First-principles data

- orthorhombic MgPdAl [Pbcm]: r2SCAN meta-GGA cell volume V 205.2 Å³, number of formula units Z 4
- Fe2AlSi [P4/mmm]: r2SCAN-L cell volume V (4 atoms) 43.35 Å³
- rhombohedral Pt3S4O2 [R3]: DFT-LDA (remark: doubtful: it relaxed to a cell whose proportions differ from the given one's by over 8%) cell volume V (hexagonal axes) 395.2 Å³, number of formula units Z 3
- cubic WTeO6 [Fm-3m]: MACE-MPA-0 (machine-learned potential) cell volume V (Z = 4) 450.9 Å³, volume per atom 14.09 Å³
- monoclinic W6S8TeSe3 [Cm]: rev-vdW-DF2 cell volume V 712.0 Å³, number of formula units Z 2
- Ba2SrHf3O9 [P-3m1]: MACE-MPA-0 (machine-learned potential) cell volume V 219.7 Å³, number of formula units Z 1
- Na3(HPO4)(H2PO4) [P1]: r2SCAN meta-GGA cell volume V 191.2 Å³, number of atoms in the cell 16
- CuAl2-type Pb2Au: DFT-LDA cell volume V 294.7 Å³, number of atoms in the cell 12
- orthorhombic Ni2HfSi [Pmma]: DFT (PBEsol) cell volume V 105.9 Å³, number of atoms in the cell 8
- monoclinic Sb2Se2ICl [C2/m]: rVV10 cell volume V (24 atoms) 752.2 Å³
- orthorhombic Mn2CuAl [Pmmm]: DFT-LDA cell volume V 46.79 Å³, number of atoms in the cell 4, volume per atom 11.70 Å³
- orthorhombic HfNb2TiO8 [Pmm2]: SevenNet-l3i5 (machine-learned potential) cell volume V (12 atoms) 131.4 Å³
- tetragonal BaGa2Si2 [I4/mmm]: DFT (PBE) cell volume V (10 atoms) 219.3 Å³, volume per atom 21.93 Å³
- hexagonal Sc3Zn4SnSi [P-6]: DFT (PBEsol) cell volume V 155.1 Å³, number of formula units Z 1
- tetragonal potassium palladium(II) chloride (K2PdCl4) [P4/mmm]: PET-MAD-S 1.6+D3(BJ) (machine-learned potential) cell volume V 196.3 Å³, number of atoms in the cell 7
- monoclinic WAl4 [Cm]: PBE0 cell volume V 477.3 Å³, number of formula units Z 6
- tetragonal CaRh2Si2 [I4/mmm]: r2SCAN meta-GGA cell volume V (10 atoms) 165.9 Å³
- rhombohedral SrCeN2 [R-3m]: MACE-MPA-0+D3(BJ) (machine-learned potential) cell volume V (hexagonal axes) 204.1 Å³, number of atoms in the cell 12, volume per atom 17.01 Å³
- monoclinic CaIn3Ge4 [P2/c]: r2SCAN meta-GGA cell volume V (Z = 10) 1979 Å³
- KIrSe2 [P-3m1]: AM05 cell volume V (Z = 1) 91.66 Å³
- monoclinic SnCdO2 [P21/m]: r2SCAN+rVV10 cell volume V (8 atoms) 134.0 Å³
- tetragonal SrCdF4 [P4/mmm]: PET-MAD-S 1.6 (machine-learned potential) cell volume V 87.05 Å³, number of atoms in the cell 6, volume per atom 14.51 Å³
- B3 zinc(II) oxide: MACE-MPA-0 (machine-learned potential) cell volume V 99.40 Å³, number of formula units Z 4, volume per atom 12.43 Å³
- YAgMo2O8 [P-1]: r2SCAN meta-GGA cell volume V 157.3 Å³, number of atoms in the cell 12
- hexagonal HoPtAs [P63/mmc]: r2SCAN meta-GGA cell volume V 237.6 Å³, number of atoms in the cell 12, volume per atom 19.80 Å³
- orthorhombic Er4Ni13B4 [Cmmm]: DFT (PBE) cell volume V 556.1 Å³, number of formula units Z 2
- hexagonal Sn2Se [P63/mmc]: BEEF-vdW cell volume V 168.8 Å³, number of formula units Z 2, volume per atom 28.13 Å³
- monoclinic In2AlP2As [Cm]: DFT (PBEsol) cell volume V 596.8 Å³, number of formula units Z 4
- tetragonal YNi2Si2 [I4/mmm]: DFT (PBEsol) cell volume V (10 atoms) 145.6 Å³, volume per atom 14.56 Å³
- hexagonal NaPt2Cd3 [P6/mmm]: r2SCAN meta-GGA cell volume V 128.9 Å³, number of atoms in the cell 6
- orthorhombic EuPt2CP [Cmcm]: PBE+U cell volume V 339.8 Å³, number of formula units Z 4
- scheelite calcium tungsten oxide: MACE-MPA-0+D3(BJ) (machine-learned potential) cell volume V (Z = 4) 318.6 Å³